{"compound": "NbNi₂P₂", "space_group": "P-3m1, trigonal", "method": "r²SCAN+rVV10", "total spin moment [μB per formula unit]": 0.00}
{"compound": "BaCoF5", "space_group": "P21", "method": "DFT-r2SCAN", "total magnetic moment [μB/formula unit]": 0.00}
{"compound": "SrRh₄Si₃", "space_group": "P2₁/m, monoclinic", "method": "DFT-r2SCAN", "net magnetic moment [μB per formula unit]": 0.00}
{"compound": "Y₁₂Co₃₅PdB₂₄", "space_group": "Cmmm, orthorhombic", "method": "DFT-r2SCAN", "remark": "the magnetic order is undecided", "total spin moment per formula unit [μB]": 0.22}
{"compound": "YCrAc₂O₆", "space_group": "P2₁/c, monoclinic", "method": "r²SCAN+U", "net magnetisation [μB per formula unit]": 0.00}
{"compound": "Y₃Pt₇Be₂", "space_group": "R-3m, rhombohedral", "method": "DFT-PBE", "magnetic moment [μB per formula unit]": 0.00}
{"compound": "LaPu₂O₆", "space_group": "Immm, orthorhombic", "method": "DFT-r2SCAN", "magnetic moment [μB per formula unit]": 0.00}
{"compound": "Mo₂MnFe", "space_group": "P4/mmm, tetragonal", "method": "DFT-PBEsol", "remark": "another spin order may be lower", "net magnetic moment [μB per formula unit]": 2.05}
{"compound": "barium tritelluride", "space_group": "P-42₁m, tetragonal", "method": "optB86b-vdW", "total magnetic moment [μB/formula unit]": 0.00}
{"compound": "Zr₃TaMn₈", "space_group": "Cm, monoclinic", "method": "DFT-r2SCAN", "net moment [μB/formula unit]": 4.88}
{"compound": "MgCuZn₄O₆", "space_group": "P3, trigonal", "method": "DFT (LDA)", "remark": "another spin order may be lower", "net magnetisation [μB per formula unit]": 1.00}
{"compound": "Pb₂Cu₂Br₇", "space_group": "C2/m, monoclinic", "method": "r²SCAN+rVV10", "net magnetisation [μB per formula unit]": 0.00}
{"compound": "LaNi2GaSi", "space_group": "I4mm", "method": "DFT-r2SCAN", "total magnetic moment [μB/formula unit]": 0.00}
{"compound": "Ba₄SnGe", "space_group": "P2₁/m, monoclinic", "method": "DFT-r2SCAN", "net moment per formula unit [μB]": 0.00}
{"compound": "CsCu₃TiSe₄", "space_group": "P2, monoclinic", "method": "DFT-r2SCAN", "total magnetic moment [μB per formula unit]": 0.00}
{"compound": "Sr₃SnO₄", "space_group": "Cmc2₁, orthorhombic", "method": "DFT-r2SCAN", "total magnetic moment per formula unit [μB]": 0.00}